Computed values

Formula	Space group	Case	Functional	Remark	Result
Cu₂MgSiSe₂S₂	Fmm2	300 K	DFT (r2SCAN)	-	single-grain lattice thermal conductivity κ_l (a axis, 100 nm grain) 3.6 W/(m·K); grain-interior phonon thermal conductivity parallel to b at 100 nm grain size 2.5 W/(m·K); phonon thermal conductivity in the c direction inside one 100 nm grain 2.1 W/(m·K)
K2BaPu2O7	I4/mmm	-	r²SCAN shifted to the HSE06 gap	-	ordinary-ray index of refraction at a wavelength of 589 nm 2.14; refractive index n in the crystallographic c direction at λ = 589 nm 2.11
InAl3As4	P-43m	Al vacancy, in the growth that favours it most	r²SCAN with HSE06 band edges	-	defect formation energy E^f for a mid-gap Fermi level 2.56 eV
Be₄GeTe₅	P3m1	-	HSEsol	-	net spin moment 0.00 μB per atom
zinc-blende BeS	F-43m	-	r²SCAN, of the electrons alone, at long wavelengths	-	linear birefringence 0.000; n 2.223
I4/mcm BaTe2(112) on I-42d CdSiAs2(110)	-	-	r²SCAN+rVV10	-	work of separation per unit area 0.561 J m-2; shortest interfacial contact distance 2.63 Å; interfacial dipole energy -0.971 eV
P42/mnm TiO2(110) on Pbcn MgTe2O5(110)	-	-	r²SCAN+rVV10 with HSE06 band edges	-	barrier height for holes going from TiO₂ to MgTe₂O₅ -1.22 eV; barrier height for electrons going from MgTe₂O₅ to TiO₂ -1.12 eV
Ti₂Ni₉Pt	P4/mmm	-	DFT (r2SCAN)	-	bare conduction-electron plasma energy E_p 3.43 eV; minimum Drude plasma frequency over polarization directions 1.82 eV; −ε′/ε″ (633 nm) 0.01; solar absorptivity of the opaque material 34 %; visible transmittance T_vis at a film thickness of 10 nm 12 %; hyperbolic spectral bandwidth Δ(ħω) 0.00 eV
Ta₅VW₂	I4/mmm	-	DFT (r2SCAN)	-	Ta 5d PDOS at E_F (states/eV/Ta atom) 0.76; V 3d PDOS at E_F (states/eV/V atom) 1.07; W 5d PDOS at E_F (states/eV/W atom) 0.88
Sr₂PdHfO₆	P2₁/c	300 K	DFT (r2SCAN)	-	single-grain lattice thermal conductivity κ_l (a axis, 100 nm grain) 2.9 W/(m·K); grain-interior phonon thermal conductivity parallel to b at 100 nm grain size 3.0 W/(m·K); phonon thermal conductivity in the c direction inside one 100 nm grain 2.9 W/(m·K)
Ta₉S₅	Aem2	-	DFT (r2SCAN)	-	density ρ 11.89 g/cc; E_hull (compound itself excluded from the hull) 20 meV/atom; atomization energy per atom 6.94 eV/atom; density of states at the Fermi level 0.23 per eV per atom
NbW₂S₄	C2/m	-	DFT (r2SCAN)	-	avg. NN distance at the Nb site (6 neighbors) 2.521 Å
Cs₅PtBi₂	R3̄m	-	r²SCAN+rVV10	-	electric field gradient V_zz at Bi -13.0 ×10²¹ V/m²; (V_xx − V_yy)/V_zz at the Bi site 0.00; magnitude of the Bi quadrupole coupling constant 133 MHz; frequency of the uppermost Bi NQR line 22.1 MHz
C₈H₆CrO₃	P2₁/c	-	r²SCAN + spin-orbit coupling	-	VB spin splitting 0.00 meV; valence-band spin-splitting strength α_v 0.00 eV Å; spin splitting Δ_CB 0.00 meV; conduction-band spin-splitting coefficient α 0.00 eV Å
KAgCdS₂	P2/c	-	r²SCAN+rVV10	-	NN Ag–S separation 2.34 Å; NN Cd–S separation 2.61 Å; NN K–S separation 3.19 Å
CuSn(NH₃)₂(OH)₆	P1̄	-	r²SCAN+rVV10 shifted to the HSE06 gap	-	static refractive index n(0) 1.64; electronic part of the relative permittivity (ε_el) 2.69; optical constant n at 589 nm 1.66; birefringence Δn at long wavelengths 0.049; Δn at 589 nm 0.055; reciprocal dispersive power 56
BaAg2Zn	R-3m	-	MACE-MPA-0 (machine-learned potential)	-	incompressibility 31 GPa
MgRh₂PdC	P4/mmm	-	DFT (r2SCAN)	-	electric field gradient V_zz at Mg -0.36 ×10²¹ V/m²; (V_xx − V_yy)/V_zz at the Mg site 0.00; magnitude of the Mg quadrupole coupling constant 1.73 MHz; frequency of the uppermost Mg NQR line 0.519 MHz; electric field gradient V_zz at Rh -2.59 ×10²¹ V/m²; (V_xx − V_yy)/V_zz at the Rh site 0.72
TlMn₃O₈	C2/m	-	r²SCAN+U	-	μ_0M_s 0.42 T; spin polarization at E_F 100 %
NbOF₂	P4/mmm	-	DFT-PBEsol	-	formation energy from the elements -2.82 eV/atom
Ag₂CdGeS₄	Pmn2₁	germanium-on-cadmium antisite defect (Ge_{Cd})	r²SCAN with HSE06 band edges	further charges may be stable	zero-phonon transition energy for electron capture by the q = +2 defect 1.17 eV; Franck–Condon relaxation energy on electron trapping by the +2 charge state 0.55 eV; mean phonon energy of the q → q − 1 electron-capture transition with q = +2 29 meV; lower bound to the Huang-Rhys S factor for electron capture at a centre in charge state +2 19.2; classical barrier for electron capture by multiphonon emission at a center of charge +2 0.17 eV; photoluminescence peak energy for radiative recombination of a conduction-band electron with the defect in charge state +2 0.62 eV
GdYF₆	P6̄	-	DFT (r2SCAN)	-	magnetic moment on the gadolinium atom 6.88 μB
CaZn₂TcN₄	Pmn2₁	-	DFT (r2SCAN)	-	mean atomic volume 13.3 Å³ per atom
SrAg₂VS₄	I222	-	DFT (r2SCAN)	-	shear modulus 16.3 GPa; Young's modulus 44.2 GPa; lateral contraction ratio ν 0.35; density ρ 4.52 g/cc; bulk modulus under hydrostatic loading 48.6 GPa; universal anisotropic index 0.18